- CdTlNaF6 (No. 102): DFT-HSE06 calculated Eg^dir 4.91 eV, calculated electronic band gap Eg with SOC included 4.59 eV, calculated SOC-corrected minimum direct gap 4.88 eV
- Ba2AlNbO6 (Fm-3m): mBEEF (remark: doubtful) harmonic mean of the directional hole effective masses 1.293 m_e
- Si0.5625Ge0.3125Sn0.125/Si0.125Ge0.875 on Ge(001): HSE06 + spin-orbit coupling ΔEc (Si0.125Ge0.875 relative to Si0.5625Ge0.3125Sn0.125) 0.249 eV, ΔEv (Si0.5625Ge0.3125Sn0.125 relative to Si0.125Ge0.875) -0.205 eV, calculated Eg(Si0.5625Ge0.3125Sn0.125) 0.767 eV, calculated Eg(Si0.125Ge0.875) 0.811 eV
- AgNb3S6 (P63/mcm): DFT-r2SCAN real part ε1 of the complex permittivity for 633 nm light 11, imaginary part of the dielectric function at 633 nm 1.8
- Pd8Hf (No. 139): AM05 volume 14.9 Å3/atom
- HgLiKTe2 (No. 119): PET-OMAD-S (machine-learned potential) single-crystal elastic constant C44 3.15 GPa, νH 0.344, polycrystalline P-wave velocity 2.303 km/s, polycrystalline transverse sound velocity 1.123 km/s, Debye characteristic temperature from elastic data 121.1 K
- C10H21ClN2O (No. 4): r²SCAN+rVV10 Vzz(O) -15.2 ×10²¹ V/m², O-site field-gradient asymmetry parameter 0.22, magnitude of the O quadrupole coupling constant 9.42 MHz, highest nuclear quadrupole resonance frequency of oxygen 2.80 MHz, Vzz(Cl) 2.60 ×10²¹ V/m², Cl-site field-gradient asymmetry parameter 0.15
- MoNb2O7 (No. 14): r²SCAN+rVV10 formation energy from the elements -2.69 eV atom⁻¹